When FeCaB (space group P4/nmm) is calculated with PBEsol+DMFT at 600 K with a fixed double counting, the share of the density of states projected onto magnetic ions at the poorer gap edge in dynamical mean-field theory (0 if there is no gap or a wide band sets it) is 0.0 %. We ran PBEsol+DMFT at 600 K on CaPd3V4O12 (space group Im-3) and found that its share of the density of states projected onto magnetic ions at the poorer gap edge in dynamical mean-field theory (0 if there is no gap or a wide band sets it) is 0.0 %. We ran PBEsol+DMFT at 600 K with a fixed double counting on CuTiSnS4 (space group Imma) (double counting: fixed, kelvin: 600) and found that its share of the density of states projected onto magnetic ions at the poorer gap edge in dynamical mean-field theory (0 if there is no gap or a wide band sets it) is 0.0 %. When OsRuMn (space group Amm2) (double counting: fixed, kelvin: 600) is calculated with PBEsol+DMFT at 600 K with a fixed double counting, the share of the density of states projected onto magnetic ions at the poorer gap edge in dynamical mean-field theory (0 if there is no gap or a wide band sets it) is 0.0 %. When NbLaO3 (space group Pnma) (double counting: following, kelvin: 600) is calculated with PBEsol+DMFT at 600 K, the share of the density of states projected onto magnetic ions at the poorer gap edge in dynamical mean-field theory (0 if there is no gap or a wide band sets it) is 0.0 %. When MnLaGe (space group P4/nmm) (double counting: fixed, kelvin: 600) is calculated with PBEsol+DMFT at 600 K with a fixed double counting, the share of the density of states projected onto magnetic ions at the poorer gap edge in dynamical mean-field theory (0 if there is no gap or a wide band sets it) is 0.0 %. We ran PBEsol+DMFT at 600 K on MnCa2O3 (space group C2/m) (double counting: following, kelvin: 600) and found that its share of the density of states projected onto magnetic ions at the poorer gap edge in dynamical mean-field theory (0 if there is no gap or a wide band sets it) is 9 % and its mean persistent Mn moment (DMFT) is 4.9 μB. We ran PBEsol+DMFT at 600 K with a fixed double counting on antiperovskite Mn3HgN (space group Pm-3m) (double counting: fixed, kelvin: 600) and found that its share of the density of states projected onto magnetic ions at the poorer gap edge in dynamical mean-field theory (0 if there is no gap or a wide band sets it) is 0.0 %.